Computed values

1. Bi₂Sr₄O [I4/mmm], electrons in the conduction band: r2SCAN + SOC (remark: The undoped crystal's own electrons and holes change the coefficient by 10 μV/K or more up to 10¹⁸ per cm³ at 900 K, and the second set's often at heavier doping and lower temperature too. Those values hang on the gap, and on giving electrons and holes the same relaxation time. r2SCAN usually makes a gap too narrow. HSE06 gives these bands a gap of 0.86 eV) Seebeck coefficient at 900 K and a carrier concentration of 1e+18 cm⁻³ -419 μV K⁻¹, Seebeck coefficient at 900 K and a carrier concentration of 1e+19 cm⁻³ -310 μV K⁻¹, Seebeck coefficient at 900 K and a carrier concentration of 1e+20 cm⁻³ -152 μV K⁻¹